Computed values

Compound, Space group, Functional, Computed absorption onset energy minus bandgap [eV], Optical absorption edge at 10 μm⁻¹ (direct transitions only) [eV], α at 589 nm (direct transitions only) [per μm], Ideal PCE at 0.5 μm absorber thickness (direct transitions only) [%]
orthorhombic Ca3AsN, -, r2SCAN shifted to the HSE06 gap, 0.09, 2.85, 3.0, 25.1
rhombohedral Mg2PSe, R3m, r2SCAN shifted to the HSE06 gap, 1.25, 3.35, 0.48, 8.5
trigonal InGaSeS, P3m1, r2SCAN+rVV10 shifted to the HSE06 gap, 0.10, 2.93, 2.6, 27.5
rhombohedral Rb3Y3NpTe8, R-3m, r2SCAN+rVV10 shifted to the HSE06 gap, 0.68, 2.16, 4.5, 17.0
monoclinic KAgAlF6, C2, r2SCAN shifted to the HSE06 gap, 0.10, 3.79, 0.00, 4.1